Simulation summary

We ran r²SCAN on YMnNi2 (space group R-3m, no. 166) and found that its average Bader volume of Y is 15.9 Å3, its average Bader volume of Mn is 15.1 Å3 and its average Bader volume of Ni is 18.0 Å3.
We ran r²SCAN on La4MgSi4 (space group Pnma) and found that its crystallographic density D_x is 4.87 g/cm3, its E_hull (compound itself excluded from the hull) is 17 meV atom⁻¹, its atomization energy per atom is 4.76 eV/atom and its density of states at the Fermi energy is 0.50 per eV per atom.
When an O vacancy defect in RbVO(P2O7) (space group P2_1/c, no. 14) (4e site, x = 0.04, y = 0.02, z = 0.9, in the growth limit that most favours the defect) is calculated with r²SCAN with HSE06 band edges (remark: further charges may be stable), the ΔH_f (E_F = E_VBM + E_g/2) is 0.13 eV.
We ran r²SCAN on Pd6GeBi2 (space group Immm, no. 71) and found that its DOS at E_F is 0.34 per eV per atom.
When K2Al2Si3O10 (space group Fdd2, no. 43) is calculated with r²SCAN, the occupation n_2p per O atom is 5.2 and the centroid of the occupied O 2p PDOS (E_VBM = 0) is -2.27 eV.
When Ti5WGe2Si2 (space group Cmmm) is calculated with HSE, the density of states N(E) averaged over approximately E_F ± 0.2 eV is 0.505 states/eV per atom.
We ran r²SCAN+SOC on ordered Hf1.5Zr0.5Mn (space group P4/mmm, no. 123) and found that its m_orb(Mn) for M ∥ c is -0.040 Bohr magnetons and its orbital moment of Mn for a-axis magnetisation is -0.024 Bohr magnetons.
We ran r²SCAN on YNi2AsN (space group Cmcm, no. 63) and found that its yttrium electric field gradient (V_zz) is 13.2 ×10²¹ V/m², its EFG asymmetry parameter η at the Y site is 0.11, its nickel electric field gradient (V_zz) is -4.61 ×10²¹ V/m², its EFG asymmetry parameter η at the Ni site is 0.70, its Ni quadrupolar coupling magnitude is 18.0 MHz and its highest NQR transition frequency for Ni is 9.73 MHz.
When C6H17Cl3GeO2P2 (space group P-1, no. 2) is calculated with r²SCAN+rVV10 shifted to the HSE06 gap, the principal refractive index at 589 nm (29° from b) is 1.71, the principal index of refraction at λ = 589 nm with vibration direction 40° from c is 1.72 and the index of refraction at 589 nm along a principal axis tilted 31° from a is 1.78.
We ran r²SCAN on NiPt4Cu3 (space group I4/mmm) and found that its stiffness matrix element C11 is 300 GPa, its stiffness matrix element C12 is 187 GPa, its stiffness matrix element C13 is 192 GPa, its stiffness matrix element C33 is 245 GPa, its stiffness matrix element C44 is 102 GPa and its stiffness matrix element C66 is 97.8 GPa.
When C9H17NO3 (space group P-1, no. 2) is calculated with r²SCAN+rVV10, the enthalpy of formation is -0.4 eV/atom.
We ran GGA-PBEsol on ScGe2 (space group Cmcm, no. 63) (biaxial ε_∥ = +1%, (001) plane) and found that its density of states N(E) averaged over approximately E_F ± 0.2 eV is 0.400 states/eV per atom, its ΔE vs. the undeformed cell is 1.903 meV atom⁻¹ and its mean biaxial stress (tension positive) is 1.586 GPa.
We ran PBEsol+SOC on HfGeSe (space group P4/nmm) and found that its ρ (I ∥ a) at 300 K is 19 μΩ-cm and its ρ_c(300 K) is 90 μΩ-cm.
We ran r²SCAN+SOC on n-type carriers in CaLa2S2F4 (space group I4/mmm, no. 139) and found that its Seebeck coefficient (1e+18 cm⁻³ doping, 900 K) is -586 uV/K, its Seebeck coefficient (1e+19 cm⁻³ doping, 900 K) is -388 uV/K and its Seebeck coefficient (1e+20 cm⁻³ doping, 900 K) is -194 uV/K.
We ran r²SCAN with HSE06 band edges on Si replacing Ga in Ca5Ga6O14 (space group Cmc2_1, no. 36) (8b (0.14 0.15 0.74), allowed μ_i giving the lowest defect E_form) (remark: further charges may be stable) and found that its defect formation energy at the valence band maximum (q = +1) is -2.91 eV and its defect formation energy at the valence band maximum (q = -1) is 6.78 eV.
We ran r²SCAN+SOC on holes in Ca5Ge3 (space group I4/mcm) (remark: The undoped crystal's own electrons and holes change the coefficient by 10 μV/K or more up to 10²¹ per cm³ at 300 K, up to 10²¹ at 600 K and up to 10²¹ at 900 K, and the second set's often at heavier doping and lower temperature too. Those values, of which some even have their sign reversed, hang on the overlap, and on giving electrons and holes the same relaxation time. r2SCAN can close a real gap. HSE06 gives these bands no gap) and found that its Seebeck coefficient (1e+18 cm⁻³ doping, 900 K) is -45 uV/K, its Seebeck coefficient (1e+19 cm⁻³ doping, 900 K) is -45 uV/K, its Seebeck coefficient (1e+20 cm⁻³ doping, 900 K) is -40 uV/K and its Seebeck coefficient (1e+21 cm⁻³ doping, 900 K) is 12 uV/K.
We ran r²SCAN on La2Ru2Si (space group C2/c, no. 15) and found that its occupation n_3p per Si atom is 2.6 and its Si 3p-band center vs. E_F (occupied states) is -3.26 eV.
When Nb2GaC MAX phase (uniaxial strain ∥ [0001]: +1%, transverse dimensions constant) is calculated with HSE, the calculated bandgap energy is 0.0 eV.
We ran HSE on Sr2CaUAs4 (space group P2/m) and found that its highest U on-site moment magnitude within atom-centered spheres is 1.30 Bohr magnetons and its highest As on-site moment magnitude within atom-centered spheres is 0.17 Bohr magnetons.
We ran HSE on Y2ZnIn (space group Fm-3m) (+1.5% biaxial strain in the (110) plane, other dimensions held) and found that its frequency of the lowest Γ-point optical mode (negative values denote imaginary frequencies) is 104.7 cm^-1.
We ran r²SCAN on CaPt3P (space group P4mm) and found that its enthalpy of formation is -1.0 eV/atom.
We ran r²SCAN on Sc3AlC4 (space group Cm, no. 8) and found that its enthalpy of formation is -0.4 eV/atom.
When Ba2SrAs2O8 (space group R-3m) is calculated with HSE06+BSE, the binding energy of the first direct exciton is 1.012 eV and the real part of the complex refractive index at 589 nm with excitonic effects is 1.899.
We ran PET-OMat-S (machine-learned potential) on TaRh5 (space group Cmmm, no. 65) (remark: without LO-TO splitting) and found that its maximum zone-center phonon frequency (no LO-TO splitting) is 227 cm^-1.
When Ga3Sn5 (space group Cmmm) is calculated with r²SCAN, the Ga 4s projected DOS at the Fermi level (states/eV per Ga atom) is 0.12, the Ga 4p projected DOS at the Fermi level (states/eV per Ga atom) is 0.28, the Sn 5s projected DOS at the Fermi level (states/eV per Sn atom) is 0.083 and the Sn 5p projected DOS at the Fermi level (states/eV per Sn atom) is 0.38.
We ran diffusion Monte Carlo on cohesion (with LDA's fixed nodes) on ordered Ba0.8Sr0.2O (space group I4/m, no. 87) and found that its DMC cohesive energy is 5.16 eV/atom.
When C8H10Br2 (space group C2/c, no. 15) is calculated with r²SCAN+rVV10, the m_h* (∥ b) is 2.1 m0, the m_h* (7° from c) is 12 m0 and the hole effective mass m_h* at 7° from the (100) normal is 17 m0.
When Na2CeNpBr8 (space group P-1, no. 2) is calculated with r²SCAN+U, the enthalpy of formation is -2.0 eV/atom.
When Ba2Ag8Se7 (space group Pmn2_1, no. 31) is calculated with r²SCAN+SOC, the r²SCAN bandgap including SOC is 0.82 eV.
We ran DD-RSH-CAM on vanadium on the Zr site in CaZrV2O8 (space group I-4m2, no. 119) and found that its donor ionization energy (+1/0) is 4.66 eV and its E_c − ε(0/−1) is 3.02 eV.
We ran HSE on KCe(SO4)2·H2O (space group P2_1/c, no. 14) and found that its highest Ce on-site moment magnitude within atom-centered spheres is 0.95 Bohr magnetons.
When a (10-10) slab of RhAl2 (space group P-62m, no. 189) (18.4 Å slab) is calculated with optB88-vdW (remark: doubtful: it includes the strain energy of another functional's geometry), the surface energy σ is 1.7 J/m².